{"formula": "V₁₂NiAl₃", "sg": "Pmmm, orthorhombic", "xc": "r²SCAN", "calculated bandgap [eV]": 0.0}